Tl2ReCl2Br4 (C2/m), (001)-oriented surface, film 11.8 angstroms in thickness
functional: HLE16
remark: not the ground state
maximum spin magnetic moment on a single atom: 2.539 μ_B